DFT results

Interstitial H in Hg4CdS5 [P3m1] was studied in the study of a defect (r²SCAN+rVV10, against HSE06's band edges), where its formation energy of the defect with the Fermi level at mid-gap, under growth conditions that favour it equals 0.54 eV.
Within the study of a defect (r²SCAN+rVV10, against HSE06's band edges), the point defect S_i in In2Te5(II) [C2/c, no. 15] is found to have a formation energy of the defect with the Fermi level at mid-gap, under growth conditions that favour it of 1.13 eV and a formation energy of the interstitial with the Fermi level at midgap, referenced to the pure element of 0.48 eV.
Within the study of a defect (r²SCAN, against HSE06's band edges, with one trapped carrier's self-interaction removed), the point defect Sn_V in V3Ca7N9 [P2_1/m, no. 11] is found to have a formation energy of the defect with the Fermi level at mid-gap, under growth conditions that favour it of 4.11 eV.
The point defect Re_Cu in Cu2GeTeS2 [Imm2, no. 44] was studied in the study of a defect (r²SCAN, against HSE06's band edges), where its formation energy of the defect with the Fermi level at mid-gap, under growth conditions that favour it equals 2.85 eV.
Within the study of a defect (r²SCAN+rVV10, against HSE06's band edges), the point defect Mg_Sb in Sb2TeSe2 [R3m, no. 160] is found to have a formation energy of the defect with the Fermi level at mid-gap, under growth conditions that favour it of -0.16 eV.
N on O's site in Li4Ba6Sr6Ag2Sc6Hf3O24Te6 [F222] was studied in the study of a defect (r²SCAN, against HSE06's band edges, with one trapped carrier's self-interaction removed), where its formation energy of the defect with the Fermi level at mid-gap, under growth conditions that favour it equals 2.32 eV.
The point defect Mg_Bi in MgBi2Te4 [C2/m, no. 12] was studied in the study of a defect (r²SCAN+rVV10, against HSE06's band edges), where its formation energy of the defect with the Fermi level at mid-gap, under growth conditions that favour it equals 0.20 eV.